r²SCAN predicts that the (221) face of molybdenum ruthenium boride (Mo₂RuB₂) (space group Pnnm) has a specific surface energy of 2.74 J m-2.
r²SCAN gives AgCuSc2Se4 (space group I-42m) (+1.5% uniaxial strain along [001], other dimensions held) a softest optical mode frequency at q = 0 (negative if unstable) of 30.41 cm-1, a ⟨ε_∞⟩ of 7.130 and a mean long-wavelength refractive index of 2.670.
r2SCAN+SOC predicts that Li8Nb2O9 (space group P-1) has a spin splitting of the valence band of 0.00 meV, a valence-band spin-splitting coefficient α of 0.00 eV Å, a spin splitting of the conduction band of 0.00 meV and a spin-splitting parameter α of the conduction band of 0.00 eV Å.
r²SCAN gives As2 Mn1 O2 Ra2 Zn2 (space group I4/mmm) a principal EFG component V_zz at the Zn site of -0.48 ×10²¹ V/m², a η of the EFG at Zn of 0.00, a magnitude of the Zn quadrupole coupling constant of 1.42 MHz, a maximum zinc nuclear quadrupole resonance (NQR) frequency of 0.427 MHz, a principal EFG component V_zz at the As site of 0.64 ×10²¹ V/m² and a η of the EFG at As of 0.00.
r²SCAN gives Al7O3(PO4)5 (space group P1) a formation energy per atom of -2.88 eV atom⁻¹.
PET-OMat-S (machine-learned potential) predicts that L21 MnCo₂Si has a softest optical mode frequency at q = 0 (negative if unstable) of 242.0 cm-1.
HSE06 gives Au1 Br2 Cl2 Tl1 (space group C2/c) a theoretical minimum direct band gap of 2.38 eV, a theoretical SOC-corrected band gap of 2.35 eV and a theoretical lowest direct bandgap including spin-orbit interaction of 2.37 eV.
r²SCAN gives calcium pyroborate (Ca₂B₂O₅) (space group P2₁/c) (at 600 kelvin) a frequency at which the normalised accumulated lattice thermal conductivity for 100 nm crystallites reaches 50% of 78 cm-1 and a frequency at which the normalised accumulated lattice thermal conductivity for 100 nm crystallites reaches 90% of 230 cm-1.